1. TiTa₂Nb₂N₆ in C2/m: PBEsol G 170 GPa, elastic modulus (E) 427 GPa
2. Ti₅MoIn₂ in I4/mmm: r2SCAN G 54.5 GPa, elastic modulus (E) 143 GPa, Poisson's ratio σ 0.31, mass density 6.60 g/cm³, inverse volume compressibility 123 GPa, universal anisotropy index A^U 0.18